First-principles data

| Formula | Symmetry | System | Theory | Formation energy for E_F in the middle of the band gap [eV] |
|---|---|---|---|---|
| tetragonal Ga₄SnSb₂Se | I4̄2m, tetragonal | boron at the tin position (B_{Sn}), at the defect's most favorable μ limit | r²SCAN+rVV10 with HSE06 band edges | 1.19 |
| cubic MgZn₇Se₈ | F4̄3m, cubic | lithium at the magnesium position (Li_{Mg}), at the defect's most favorable μ limit | r²SCAN with HSE06 band edges | -0.01 |
| SrZnAsF | P4/nmm | Sr vacancy, in the growth that favours it most | r²SCAN with HSE06 band edges | 1.15 |
| wurtzite AlN | - | hydrogen in an interstitial position (Hᵢ), at the defect's most favorable μ limit | r²SCAN with HSE06 band edges | 2.62 |
| tetragonal Zn₂TeSe | P4̄m2, tetragonal | tellurium on the zinc site (Te_{Zn}), at the defect's most favorable μ limit | r²SCAN+rVV10 with HSE06 band edges | 1.98 |
| Ge-I | - | aluminum on a lattice site (Al_{Ge}), at the defect's most favorable μ limit | r²SCAN with HSE06 band edges | -0.05 |
| cubic Mg₂Ge | - | gallium at the germanium position (Ga_{Ge}), at the defect's most favorable μ limit | r²SCAN with HSE06 band edges | 0.30 |
| Ca4Al6O13 | I-43m | Si on Al's site, in the growth that favours it most | r²SCAN with HSE06 band edges | -1.07 |